rhombohedral GaInO3 in #155 was studied in r²SCAN, where its volume of the conventional unit cell (hexagonal axes, 30 atoms) equals 336.5 Å³. PtRh in P-6m2 was studied in PBEsol, where its unit cell volume equals 28.72 Å³ and its number of formula units Z equals 1. Within optB88-vdW, rhombohedral Mg2Sn3S3Se2 in #166 is found to have a cell volume V (hexagonal axes, Z = 3) of 701.7 Å³ and a volume per atom of 23.39 Å³. monoclinic PbTi2O6 in #12 was studied in HSE06, where its volume of the conventional unit cell (18 atoms) equals 214.2 Å³. Cs2Zn5O6 in P-4m2 was studied in r²SCAN+rVV10, where its volume of the unit cell equals 194.0 Å³, its number of formula units Z equals 1 and its volume per atom equals 14.92 Å³. Within r²SCAN+U, orthorhombic Cu(AsF6)F in #74 is found to have a conventional cell volume of 502.2 Å³, a number of formula units Z of 4 and a volume per atom of 13.95 Å³. Within r²SCAN, hexagonal Fe3GaSn2 in #191 is found to have a unit-cell volume of 102.9 Å³ and a number of formula units Z of 1. tetragonal CaMnFeGe2 in #129 was studied in r²SCAN, where its unit cell volume (10 atoms) equals 179.7 Å³ and its volume per atom equals 17.97 Å³. Within SG4, CaMgAu2Sn in F222 is found to have a volume of the unit cell of 450.8 Å³ and a number of formula units Z of 4. hexagonal WPdSi in #189 was studied in PET-OMat-S (machine-learned potential), where its cell volume (9 atoms) equals 130.9 Å³. rhombohedral CdGaSbTe in #160 was studied in PET-OMAD-S (machine-learned potential), where its cell volume (hexagonal axes) equals 374.9 Å³ and its number of atoms in the cell equals 12. Mo4N3 in I4/mmm was studied in PBEsol, where its volume of the unit cell equals 150.7 Å³ and its number of atoms in the cell equals 14. monoclinic Cs2BaTe2O8 in #8 was studied in r²SCAN, where its cell volume V (Z = 2) equals 529.4 Å³. stannite copper zinc germanium sulfide in #121 was studied in HSE06, where its volume of the unit cell (Z = 2) equals 302.3 Å³ and its volume per atom equals 18.89 Å³. Within r²SCAN+U, Bi2FeGaO6 in C2/m is found to have a unit-cell volume (Z = 4) of 570.8 Å³ and a volume per atom of 14.27 Å³. Within SevenNet-l3i5 (machine-learned potential), TiNb5Al2 in P-4m2 is found to have a volume of the conventional unit cell (8 atoms) of 140.1 Å³. monoclinic WMoO6 in #14 was studied in r²SCAN, where its unit cell volume equals 205.9 Å³ and its number of formula units Z equals 2. Within EAM (force field), orthorhombic CuW3 in #71 (remark: doubtful: it relaxed to a cell whose proportions differ from the given one's by over 8%) is found to have a volume of the conventional unit cell of 122.9 Å³ and a number of atoms in the cell of 8. trigonal SrMnWO6 in #149 was studied in HSE06, where its unit cell volume (Z = 1) equals 119.5 Å³. trigonal Re2S2SeTe in #156 was studied in r²SCAN+D3(BJ), where its conventional cell volume equals 119.7 Å³ and its number of formula units Z equals 1. Within MS0, InGaAl8N10 in P4/m is found to have a cell volume V of 176.8 Å³ and a number of atoms in the cell of 20. Within r²SCAN+rVV10, KNa3Mg2Si2S8 in P222 is found to have a cell volume V (16 atoms) of 330.2 Å³. rhombohedral Cd2Zn3S2Te3 in #160 was studied in Stillinger-Weber (force field), where its conventional cell volume (hexagonal axes) equals 802.3 Å³ and its number of formula units Z equals 3. Within PET-OMAD-S (machine-learned potential), orthorhombic Al3P2Sb in #44 is found to have a unit cell volume of 275.2 Å³ and a number of formula units Z of 2. orthorhombic WTiSiGe3 in #38 was studied in PET-OMAD-S (machine-learned potential), where its unit cell volume (12 atoms) equals 177.6 Å³. Within MACE-MPA-0 (machine-learned potential), monoclinic SrPdO3 in #12 is found to have a unit cell volume of 281.6 Å³, a number of formula units Z of 4 and a volume per atom of 14.08 Å³. Within r²SCAN, orthorhombic ScPt3B in #35 is found to have a unit cell volume of 295.4 Å³ and a number of atoms in the cell of 20. Hg3Zn2CdS3Se3 in Cm was studied in r²SCAN, where its cell volume (Z = 2) equals 607.6 Å³ and its volume per atom equals 25.32 Å³. Within PET-OMAD-S (machine-learned potential), monoclinic Sn3Si2C in #8 is found to have a unit cell volume (Z = 2) of 267.3 Å³ and a volume per atom of 22.27 Å³. hexagonal VMoN2 in #187 was studied in PBE, where its unit-cell volume equals 75.21 Å³ and its number of atoms in the cell equals 8. Within r²SCANh, La4Y2O9 in C2/m is found to have a unit cell volume (30 atoms) of 475.8 Å³. Within HSE06, Hg2Ta2O7 pyrochlore is found to have a unit cell volume of 1148 Å³, a number of formula units Z of 8 and a volume per atom of 13.05 Å³.